Calculated properties

Hf2BSb (space group P63/mmc) by r2SCAN meta-GGA => g(E<sub>F</sub>) 0.46 per eV per atom
tetragonal CaS<sub>2</sub> (calcium sulfide) (space group #140) by r2SCAN meta-GGA => energy separation between the two highest valence bands 1.25 eV
orthorhombic Sc<sub>2</sub>ZnP (scandium zinc phosphide) (space group #38) by r2SCAN meta-GGA => λ<sub>dip</sub> (reflectance) 610 nm, dip reflectance 33 %
monoclinic Ti<sub>6</sub>VS<sub>12</sub> (titanium vanadium sulfide) (space group #12) by r2SCAN meta-GGA => mean Bader effective charge Q<sub>B</sub> of Ti 1.80 e, mean Bader effective charge Q<sub>B</sub> of V 1.41 e, mean Bader effective charge Q<sub>B</sub> of S -1.02 e
rhombohedral Ba<sub>3</sub>ScRhO<sub>6</sub> (barium scandium rhodium oxide) (space group #167), temperature: 300 K by r2SCAN meta-GGA => third-order force as a percentage of the second-order force for classical thermal displacements 15, 4ph percentage of the scattering rate of heat-carrying modes 4, Wigner coherence term as a percentage of total κ<sub>L</sub> 6
monoclinic Cu<sub>3</sub>Zn(P<sub>2</sub>O<sub>7</sub>)<sub>2</sub> (space group #14) by r2SCAN meta-GGA => elastic constant C<sub>46</sub> -9.6 GPa
hexagonal CaLa<sub>2</sub>Ag<sub>6</sub> intermetallic (space group #191), uniaxial [11-20] strain of -0.8% by r2SCAN+SOC => density of states within about 0.2 eV of the Fermi energy 0.713 states/eV per atom
trigonal NaLiMnCl<sub>6</sub> (sodium lithium manganese chloride) (space group #149) by HSE06 hybrid DFT => computed smallest valence-to-conduction band separation at the same k-point 2.27 eV
V2O5 (space group P21/c), holes by HSE06 + spin-orbit coupling (remark: The holes are so heavy that they may hop rather than move in bands, which the calculation assumes) => S (900 K, doping 1e+18 cm⁻³) 868 μV/K, S (900 K, doping 1e+19 cm⁻³) 670 μV/K, S (900 K, doping 1e+20 cm⁻³) 472 μV/K, S (900 K, doping 1e+21 cm⁻³) 273 μV/K
tetragonal LiCa<sub>5</sub>BiS<sub>2</sub>F<sub>10</sub> (space group #107) by r2SCAN+rVV10 => magnetic moment 0.00 Bohr magnetons per atom
tetragonal HfThCl<sub>8</sub> (hafnium thorium chloride) (space group #119), +1% biaxial strain parallel to (110) by HSE06+BSE (remark: doubtful) => lowest direct exciton binding energy 0.840 eV, spectral position of the lowest-energy bright exciton 4.148 eV, refractive index at 589 nm including excitonic effects 2.164
NbRh on top of amorphous Al<sub>2</sub>O<sub>3</sub> by r2SCAN with HSE06 band edges (remark: a learned potential made the glass; doubtful) => barrier height Φ<sub>Bp</sub> 4.17 eV
LaMnSbO6 (space group P312), at 3 GPa by DFT (PBEsol) => volume per atom 12.8 A^3/atom
trigonal RbInW<sub>2</sub>O<sub>8</sub> (rubidium indium tungsten oxide) (space group #164) by r2SCAN meta-GGA => K/G 1.75, speed of sound (longitudinal) 3.33 km/s, transverse sound velocity 1.90 km/s, mean sound velocity v<sub>m</sub> 2.11 km/s, Debye temperature θ<sub>D</sub> 236 K, κ<sub>min</sub> 0.56 W m-1 K-1
tetragonal PdIrO<sub>4</sub> (palladium iridium oxide) (space group #109) by r2SCAN meta-GGA => Pd 4d partial density of states at the Fermi level per eV per Pd atom 0.80, Ir 5d partial density of states at the Fermi level per eV per Ir atom 0.82, O 2p partial density of states at the Fermi level per eV per O atom 0.28
orthorhombic ordered MgTe<sub>0.75</sub>S<sub>0.25</sub> (space group #25) by r2SCAN+rVV10 => crystal density 3.51 g/cm3, E<sub>hull</sub> (compound itself excluded from the hull) 44 meV per atom, crystal binding energy relative to isolated atoms 3.38 eV/atom
trigonal Sc<sub>4</sub>Mg<sub>3</sub>In<sub>2</sub> intermetallic (space group #164) by r2SCAN meta-GGA => elastic constant C<sub>11</sub> 126 GPa, elastic constant C<sub>12</sub> 33.6 GPa, elastic constant C<sub>13</sub> 26.1 GPa, elastic constant C<sub>33</sub> 114 GPa, elastic constant C<sub>44</sub> 37.7 GPa, elastic constant C<sub>14</sub> -16.3 GPa
Pnma Bi2S3(100) on I41/amd Mg2NF(101) by r2SCAN+rVV10 => separation work 0.513 J/m², minimum atom–atom distance between film and substrate 2.64 angstrom, interface dipole barrier 0.452 eV
rhombohedral IrCu<sub>3</sub> intermetallic (space group #166) by the RPA on formation and cohesion (on r2SCAN's orbitals) => formation energy from exact exchange plus RPA correlation (EXX+RPA) 0.05 eV/atom, E<sub>coh</sub> (RPA) 4.20 eV/atom
triclinic MgMn<sub>4</sub>Si<sub>8</sub>O<sub>22</sub> (space group #1) by r2SCAN+U => hole effective mass along c 1.6 mₑ, hole eff. mass (18° from [110]) 13 mₑ
TlAgZrCl6 (space group P-31c) by r2SCAN+rVV10 => electron DOS effective mass 3.4 mₑ, effective density of states in the conduction band at 300 K 1.6e+20 per cm³, energy separation to the next conduction band 0.00 eV, effective mass (holes) 2.2 mₑ, hole DOS mass m<sub>dh</sub> 2.9 mₑ, valence-band effective DOS at 300 K 1.3e+20 per cm³
rhombohedral CaNbO<sub>3</sub> (calcium niobium oxide) (space group #167) by r2SCAN meta-GGA => magnetic moment 0.03 Bohr magnetons per atom
monoclinic K<sub>2</sub>HgSiSSe<sub>3</sub> (space group #8) by r2SCAN meta-GGA => volume per atom 28.5 A^3/atom
monoclinic K<sub>3</sub>VO<sub>3</sub>S (space group #11), F dopant on a S site by HSE06 hybrid DFT => ε(+/0) − E<sub>v</sub> 2.90 eV, donor ionization energy (+/0) 1.44 eV, acceptor ionization energy (0/-) 4.08 eV